Calculated properties

Pd<sub>5</sub>CrS (P4/mmm, No. 123) was studied in DFT-r2SCAN, where its total magnetic moment per atom equals 0.00 μB/atom.
Zr<sub>3</sub>Rb<sub>2</sub>OF<sub>12</sub> (R-3m, No. 166) was studied in DFT-r2SCAN, where its O NQCC (absolute value) equals 0.035 MHz and its frequency of the uppermost O NQR line equals 0.011 MHz.
Interstitial vanadium diffusion in ordered zinc-blende SiGe (q = +2, unpaired electrons: 3) was studied in RPA+ on r2SCAN's orbitals, where its barrier to long-range migration in 3D equals 1.48 eV.
Within DFT-r2SCAN, Al<sub>2</sub>Au<sub>6</sub>Ge (C2/m, No. 12) is found to have a DOS at the Fermi level of 0.28 per eV per atom.
A neutral native K interstitial in BiNa<sub>2</sub>KBr<sub>6</sub> (R3, No. 146) (30 atoms per supercell, pure elements as reference) was studied in DFT (LDA) (remark: doubtful: it includes the strain energy of another functional's geometry), where its ΔE<sub>f</sub> equals -0.92 eV.
Within DFT-r2SCAN, OsMg<sub>2</sub>Li<sub>3</sub>O<sub>6</sub> (C2/m, No. 12) is found to have a mean Os spin magnetic moment including the spin polarization it induces of 3 Bohr magnetons.
Within DFT-r2SCAN, GaInN<sub>2</sub> (R3m, No. 160) (under biaxial strain of +2% in the (0001) plane, other dimensions fixed) is found to have a strain energy E<sub>s</sub> of 11.68 meV atom⁻¹ and a mean in-plane stress σ<sub>∥</sub> (positive = tensile) of 6.865 GPa.
Within r2SCAN+rVV10, P-copper tungsten sulfide is found to have a zz component of the S electric-field-gradient tensor in its principal axis system of 3.75 ×10²¹ V/m², an asymmetry parameter of the electric field gradient at S of 0.72, a S NQCC (absolute value) of 6.30 MHz and a frequency of the uppermost S NQR line of 3.41 MHz.
Within DFT-r2SCAN, the Ti<sub>2</sub>SiC(20-21) surface (P6<sub>3</sub>/mmc, No. 194) is found to have a surface energy σ of 2.12 J/m².
A Mg-for-Ga substitution in Ga<sub>2</sub>Ca<sub>3</sub>P<sub>4</sub> (C2/c, No. 15) was studied in DFT-HSE06, where its acceptor ionization energy (−/0) equals 0.01 eV and its (−/0) CTL below the CBM equals 1.67 eV.
Within DFT-HSE06, In<sub>4</sub>ZnP<sub>4</sub>S (R3m, No. 160) is found to have a calculated energy gap of 1.38 eV.
Pt<sub>5</sub>La<sub>2</sub>B<sub>2</sub> (P4/mmm, No. 123) was studied in DFT (LDA), where its bulk modulus B<sub>0</sub> equals 124 GPa.
Within DFT-r2SCAN, RbNa2NpO5 (Immm) is found to have an energy above hull (E<sub>hull</sub>) of 35 meV atom⁻¹, a cohesive energy of 4.77 eV/atom, a crystal density of 5.21 g/cm3 and an energy of formation including the spin-orbit interaction of -2.422 eV/atom.
Bi₃AlTe₆ (Cmc2₁) was studied in r2SCAN shifted to the HSE06 gap+SOC, where its a-axis refractive index at 589 nm equals 3.32, its refractive index along the b axis at 589 nm equals 3.49 and its c-axis refractive index at 589 nm equals 3.48.
FeCa<sub>6</sub>N<sub>5</sub> (P6<sub>3</sub>/mcm, No. 193) was studied in DFT-r2SCAN, where its shear modulus μ equals 39 GPa and its Young modulus equals 101 GPa.
Within DFT-r2SCAN, the Ta<sub>2</sub>La<sub>3</sub>N<sub>5</sub>Se<sub>2</sub>(101) surface (I4/mmm, No. 139) (terminated by half a layer of La over N) is found to have a surface energy σ of 1.14 J/m².